Calculated properties

Task: estimate the r²SCAN+rVV10 result for monoclinic Ba2PaBr8 [C2/m, #12].
Answer: electron effective mass along [001] 2.1 m₀ and effective mass of electrons along the crystallographic b axis 19 m₀

Task: estimate the GGA-PBEsol result for a neutral Li interstitial in Na2HOBr [P21/m] (30-atom cell).
Answer: calculated largest energy gap near the Fermi level 3.308 eV and calculated gap between the highest occupied and lowest unoccupied levels 0.000 eV

Task: estimate the r²SCAN result for SrPd5Sn2 [Immm] (remark: metallic, and in good metals electrons carry most of the heat).
Answer: Pugh's ductility index (B/G) 4.95, longitudinal elastic wave velocity (vl) 3.81 km s⁻¹, shear sound velocity 1.52 km s⁻¹, average elastic wave velocity vm 1.72 km s⁻¹, θD 189 K and minimum lattice thermal conductivity 0.52 W m⁻¹ K⁻¹

Task: estimate the PET-MAD, on structures that it relaxed and DFT didn't result for MgCu2-type SrPt2(111) surface (remark: on (111)).
Answer: Ea(H2(g) dissociative adsorption, MLIP//MLIP) 0.00 eV